Computed values

formula & symmetry & case & measured & method & remark & result \\
\hline
Y8Si11 & Imm2 & - & - & r2SCAN meta-GGA & - & ħω_p 2.7 eV; r.m.s. band velocity at the Fermi level 0.38 ×10⁶ m/s; spin-summed density of states at the Fermi energy 0.38 per eV per atom; λ 0.35; λ$_{tr}$ 0.37; median phonon energy weighted by α_tr²F(ω)/ω 19 meV \\
CI$_{4}$ & I$\bar{4}$2m & ε_[110] = +0.8%, uniaxial & - & rev-vdW-DF2 & - & calculated energy band gap 0.65 eV \\
AuCu2S2 & I4/mmm & on the lattice of AuAg2S2 & - & r²SCAN+D3(BJ) & - & electronic DOS in a window of about ±0.2 eV centered on the Fermi energy 0.278 states/eV per atom \\
CaMg$_{2}$AsP & P3m1 & at a temperature of 300 K & - & r2SCAN meta-GGA & - & median free path of the heat carriers 27 nm; median v$_{g}$ (heat carriers) 3.1 km s⁻¹; κ-weighted median phonon relaxation time 8.3 ps \\
La$_{3}$InTe$_{2}$ & Immm & - & - & r²SCAN+rVV10 & - & incompressibility 54 GPa \\
NaTa$_{2}$Te$_{4}$ & C2/m & - & - & r²SCAN+rVV10 & - & calculated band gap in the presence of spin-orbit coupling 0.00 eV \\
Mn$_{3}$TeO$_{8}$ & Cmc2$_{1}$ & - & - & r²SCAN+U & - & formation energy relative to the convex hull 67 meV/atom; crystallographic density D$_{x}$ 5.05 g cm⁻³; formation energy per atom including spin-orbit coupling -1.634 eV atom⁻¹ \\
FeCuZn2 & R-3m & - & - & r2SCAN meta-GGA & - & E$_{form}$ 0.00 eV atom⁻¹ \\
CrNb3(PO4)6 & R3 & - & - & r²SCAN+U & - & m$_{n}$* parallel to the (001) plane 7.2 mₑ; m$_{e}$* along c 7.2 mₑ \\
anti-CdCl2-type Cs$_{2}$O & - & lithium at an interstitial site, at the chemical potential limit most favorable to the defect & - & r²SCAN+rVV10 with HSE06 band edges & - & defect formation energy at mid-gap 0.14 eV \\
ZnMn$_{2}$SnO$_{6}$ & R3 & - & - & r²SCAN+U & - & Mn–O nearest-neighbor distance 1.94 Å; Sn–O nearest-neighbor distance 2.03 Å; Zn–O nearest-neighbor distance 2.03 Å \\
R$\bar{3}$m RbLuS$_{2}$(10$\bar{1}$1) on a Fd$\bar{3}$m Si(100) substrate, coincidence cell 2 & - & - & - & r²SCAN+rVV10 & - & work per unit area to separate the interface into two free surfaces 0.865 J/m2; minimum atom–atom distance between film and substrate 2.22 Å; interface dipole Δ -2.14 eV \\
ZrSeH2 & R3m & - & - & TASK & - & calculated energy band gap 0.85 eV \\
CoNiW$_{2}$Sb$_{4}$ & P$\bar{3}$m1 & - & - & DFT (PBEsol) & - & lowest Γ-point phonon frequency excluding acoustic modes (imaginary reported as negative) 81.91 cm^-1 \\
RbRuTe$_{2}$ & C2/c & under an applied pressure of 1.5 GPa & - & HSE06 hybrid DFT & - & calculated energy band gap 0.00 eV \\
(001) FeCo$_{3}$Ga$_{2}$ surface & P4/mmm & terminated by a half layer of Ga, with Co and Fe beneath and, on the other side, terminated by a half layer of Ga, with Co and Ga beneath & - & r2SCAN meta-GGA & - & averaged surface energy E$_{surf}$ 2.25 J/m2; mean surface stress (f$_{xx}$ + f$_{yy}$)/2 (tension positive) 1.5 N/m \\
CoRhSb$_{2}$ & P$\bar{3}$m1 & - & - & r2SCAN meta-GGA & - & shear modulus 67.1 GPa; Young's modulus 171 GPa; ν 0.27; crystallographic density D$_{x}$ 9.40 g cm⁻³; K 126 GPa; A^U 0.50 \\
rock-salt ZrC & - & - & formation enthalpy -1.03 eV/atom (298 K) & revPBE+D3 & - & E$_{form}$ -0.95 eV atom⁻¹ \\
Pt$_{2}$Al & Pmma & - & - & r2SCAN meta-GGA & - & elastic stiffness constant C$_{44}$ 115 GPa; elastic stiffness constant C$_{55}$ 65.1 GPa; elastic stiffness constant C$_{66}$ 115 GPa \\
CrZn4 & I4/m & - & - & r2SCAN meta-GGA & - & bare plasma frequency ω$_{pl}$ 5.84 eV; Fermi velocity v$_{F}$ (rms) 8.26 ×10⁵ m/s; λ × ρ$_{0}$ 12.3 ×10⁻¹⁶ Ω m²; ħω_p,min 5.77 eV; maximum plasma frequency 5.87 eV; electrical resistivity times electron mean free path (ρ·λ) for transport along the best axis 12.1 ×10⁻¹⁶ Ω m² \\
Ta$_{2}$Nb$_{2}$Ru & I4/mmm & hafnium incorporated on the tantalum sublattice, sublattice concentration 1/10 & - & HSE06 hybrid DFT & - & energy of substitution -0.05 eV \\
NaP$_{15}$ & P$\bar{1}$ & silicon incorporated on the phosphorus sublattice, Wyck. 2i, x/a = 0.34, y/b = 0.69, z/c = 0.93 & - & r²SCAN+rVV10 with HSE06 band edges & further charges may be stable & N$_{unpaired}$ (q = 0) 1; N$_{unpaired}$ (q = -1) 0.00 \\
HfMnAl$_{5}$ & P4/mmm & - & - & r²SCAN + spin-orbit coupling & - & magnetocrystalline anisotropy constant -1.37 MJ/m³; magnetocrystalline anisotropy energy -0.99 meV per magnetic atom \\
SiSe$_{2}$ & Ibam & - & - & r2SCAN meta-GGA & - & lowest Γ-point phonon frequency excluding acoustic modes (imaginary reported as negative) -31.74 cm^-1 \\
Cs2KPmCl6 & P21/c & - & - & r²SCAN+rVV10 & - & band center ε_3p − E$_{VBM}$ of occupied Cl states -0.66 eV \\
CdZnSn$_{2}$As$_{4}$ & I$\bar{4}$ & - & - & the study of doping limits (r²SCAN+rVV10, against HSE06's band edges) & - & depth of the n-type pinning level below the bottom of the conduction band -0.54 eV; VBM-referenced Fermi energy at the hole-doping limit -0.04 eV; lower of the two doping limits, each measured into the gap from its band edge -0.54 eV \\
WRuAl & Cmcm & - & - & r2SCAN meta-GGA & - & elastic stiffness constant C$_{44}$ 106 GPa; elastic stiffness constant C$_{55}$ 147 GPa; elastic stiffness constant C$_{66}$ 147 GPa \\
NdB3O6 & C2/c & at 300 K & - & r2SCAN meta-GGA & - & median group velocity v$_{g}$ of the heat carriers in the direction of maximum thermal conductivity 3.1 km s⁻¹; median phonon scattering time for heat-carrying modes in the direction of best heat conduction 2.9 ps \\
(101) GaAlTeO$_{6}$ surface & P4$_{2}$nm & O-terminated, with Al beneath, from the bulk band edges & - & HSE06 hybrid DFT & - & surface ionization potential 8.40 eV \\
TlPbCu$_{2}$F$_{8}$ & I$\bar{4}$ & - & - & r2SCAN meta-GGA & - & site-projected magnetic moment of Tl -0.05 μB \\
Ni2Pt3 & P-3m1 & - & - & r2SCAN meta-GGA & - & V/N 13.9 Å^3/atom \\
CaRh$_{2}$GaSi & I4mm & - & - & HSE06 hybrid DFT & - & incompressibility 113 GPa \\